ScIn3GaN5 (R3m) | r2SCAN+rVV10 | unit cell volume (hexagonal axes, 30 atoms) 432.0 Å³
Ni2Cu4Al (R3m) | EAM (force field) | unit cell volume (hexagonal axes) 254.8 Å³ | number of atoms in the cell 21 | volume per atom 12.13 Å³
Lu2PBi (P4/nmm) | PBEsol | unit cell volume (Z = 2) 218.3 Å³ | volume per atom 27.29 Å³
SrCaNb2O6 (I-42m) | SevenNet-0 (machine-learned potential) | unit cell volume (20 atoms) 263.0 Å³